Formula, Symmetry, System, Theory, Vacuum work function [eV]
YPdAu2, Pmmn, (021) surface, DFT (r2SCAN), 4.0
tetragonal B2Fe5Ge(102) surface, "I4/mcm, tetragonal", -, DFT (r2SCAN), 4.6
Y2Mn3Ga, R-3m, (10-11) surface, DFT (r2SCAN), 2.9
BaGa4, I4/mmm, "(101) surface, ending in Ba over Ga", DFT (r2SCAN), 1.9
tetragonal NZr2(310) surface, "P42/mnm, tetragonal", -, DFT (r2SCAN), 3.8
tetragonal Ag4CuIn(110) surface, "P4/mmm, tetragonal", 6.3 Å thick film, HISS, 4.2